DFT results

Sr3Th3PuN8 in No. 166 | r2SCAN | principal component of the electric field gradient at the strontium site -7.99 ×10²¹ V/m² | electric field gradient asymmetry η at the strontium nucleus 0.56 | magnitude of C_Q(Sr) 58.9 MHz | highest Sr NQR frequency 9.57 MHz | principal component of the electric field gradient at the thorium site 55.9 ×10²¹ V/m² | electric field gradient asymmetry η at the thorium nucleus 0.45
CoNiCu3 in No. 44, [001]–[010] shear strain: +5.4% | r2SCAN | calculated bandgap 0.00 eV
La2Ag4Ga3Al in No. 115 | r2SCAN | compression modulus 83 GPa
In3GaAs3Sb in No. 6, in the In3GaP3Sb lattice | PBEsol (remark: without LO-TO splitting) | highest Γ-point phonon frequency 252 1/cm
Ca6Sn2NH in No. 225 | r2SCAN | ΔE_f -0.92 eV/atom
Hf2ZnSb3 in No. 115 | r2SCAN | 5d-projected local density of states at the Fermi level per eV per hafnium atom 0.80 | 3d-projected local density of states at the Fermi level per eV per zinc atom 0.014 | 5s-projected local density of states at the Fermi level per eV per antimony atom 0.010 | 5p-projected local density of states at the Fermi level per eV per antimony atom 0.22
CsCd4As3 in No. 123 | r²SCAN+rVV10 | effective mass of electrons in the (001) plane 0.15 m₀ | electron effective mass along the c axis 0.21 m₀
Sr3Au4Sn4 in Immm | r2SCAN | imaginary part of the interband dielectric function at 0.5 eV 57 | imaginary part of the interband dielectric function at 0.75 eV 38 | imaginary part of the interband dielectric function at 1 eV 28 | imaginary part of the interband dielectric function at 1.25 eV 22 | imaginary part of the interband dielectric function at 1.5 eV 20 | imaginary part of the interband dielectric function at 2 eV 11
Ca2MgNi16 in No. 160 | r2SCAN | shear modulus G 76.3 GPa | Young's modulus 195 GPa | Poisson's ratio ν 0.28 | mass density 7.24 g/cm³ | K 146 GPa | A_U 0.07
Ba3HfF10 in Cmcm, holes | r²SCAN with spin–orbit coupling (remark: The holes are so heavy that they may hop rather than move in bands, which the calculation assumes) | thermopower S with 1e+18 carriers/cm³ at 300 K 773 uV/K | thermopower S with 1e+19 carriers/cm³ at 300 K 574 uV/K | thermopower S with 1e+20 carriers/cm³ at 300 K 376 uV/K | thermopower S with 1e+21 carriers/cm³ at 300 K 184 uV/K
Sr2Pd3CuZn4 in No. 115 | r2SCAN | color coordinate L* 86 | redness (a*) -2 | b* value 12 | colour coordinate C* (CIELAB) 12
Tl2In3GaI6 in C2/m | r²SCAN+rVV10 | energy above the ground-state hull 71 meV atom⁻¹ | cohesive energy 2.54 eV/atom | mass density 5.47 g/cm³ | E_form (SOC) -0.468 eV/atom